Simulation summary

Boltzmann transport with scattering in proportion to the density of states (r2SCAN's bands fitted to HSE06's, with spin-orbit coupling) gives La4Si3 (space group I-43d) (temperature: 600, bands: hse06) a Seebeck coefficient without doping at 600 K, with scattering in proportion to the density of states of 36 μV/K.